r²SCAN+rVV10 gives CsBa2Br5 (space group #14) a heat capacity at 50 K and constant volume of 127.2 J/(mol K), a heat capacity at 100 K and constant volume of 175.2 J/(mol K), a heat capacity at 200 K and constant volume of 192.8 J/(mol K), a heat capacity at 298 K and constant volume of 196.8 J/(mol K), a heat capacity at 600 K and constant volume of 198.4 J/(mol K) and a heat capacity at 1000 K and constant volume of 199.2 J/(mol K).
DFT (r2SCAN) predicts that Sc6P2N (space group #14) has an E above hull of 29 meV atom⁻¹, a cohesive energy of 5.22 eV/atom, a total DOS at the Fermi energy of 0.68 per eV per atom, a Sommerfeld constant without mass enhancement of 14.40 mJ/(mol K²) and a ρ_calc of 3.51 g/cc.
PET-MAD, harmonic, at constant volume, on a structure that the potential relaxed and DFT didn't gives BaW2O7 (space group P21/c) a harmonic heat capacity at 298 K by a learned potential of 188 J/(mol K).
DFT (r2SCAN) predicts that La2RhGa12 (space group P4/nbm) has an E above hull of 3 meV atom⁻¹, a cohesive energy of 3.68 eV/atom, a total DOS at the Fermi energy of 0.18 per eV per atom, a Sommerfeld constant without mass enhancement of 6.5 mJ/(mol K²) and a ρ_calc of 6.93 g/cc.
r²SCAN+rVV10 gives Sb3O2S3 (space group #139) an E above hull of 110 meV atom⁻¹, a cohesive energy of 3.59 eV/atom, a total DOS at the Fermi energy of 0.014 per eV per atom, a Sommerfeld constant without mass enhancement of 0.24 mJ/(mol K²), a ρ_calc of 5.42 g/cc and a formation energy per atom including spin-orbit coupling of -0.665 eV/atom.
PBEsol+DMFT predicts that MgRuAl (space group #47) has an electronic specific heat coefficient of 8.235 mJ/(mol K²).
r²SCAN+U predicts that La2ScVO6 (space group P21/c) has a heat capacity at 50 K and constant volume of 31 J/(mol K), a heat capacity at 100 K and constant volume of 85 J/(mol K), a heat capacity at 200 K and constant volume of 164 J/(mol K), a heat capacity at 298 K and constant volume of 201 J/(mol K), a heat capacity at 600 K and constant volume of 235 J/(mol K) and a heat capacity at 1000 K and constant volume of 244 J/(mol K).
PBEsol+DMFT gives VPd6In (space group #123) (P = 10 GPa) an electronic specific heat coefficient of 25.312 mJ/(mol K²).
PBEsol+DMFT predicts that V3Ru2 (space group #123) has an electronic specific heat coefficient of 15.850 mJ/(mol K²).
DFT (r2SCAN) predicts that Sc2Cu4As5 (space group #139) has an E above hull of 31 meV atom⁻¹, a cohesive energy of 4.01 eV/atom, a total DOS at the Fermi energy of 0.33 per eV per atom, a Sommerfeld constant without mass enhancement of 8.6 mJ/(mol K²) and a ρ_calc of 6.60 g/cc.
DFT (r2SCAN) predicts that FeCuSb (space group R3m) has an E above hull of 97 meV atom⁻¹, a cohesive energy of 3.60 eV/atom, a total DOS at the Fermi energy of 0.52 per eV per atom, a Sommerfeld constant without mass enhancement of 3.69 mJ/(mol K²), a ρ_calc of 8.01 g/cc and a formation energy per atom including spin-orbit coupling of 0.100 eV/atom.
DFT (r2SCAN) predicts that stannite-type CuZn2GaS4 has a lattice vibrational entropy at 50 K of 24.0 J/(mol K), a lattice vibrational entropy at 100 K of 74.4 J/(mol K), a lattice vibrational entropy at 200 K of 165.6 J/(mol K), a lattice vibrational entropy at 298 K of 233.6 J/(mol K), a lattice vibrational entropy at 600 K of 365.6 J/(mol K) and a lattice vibrational entropy at 1000 K of 465.6 J/(mol K).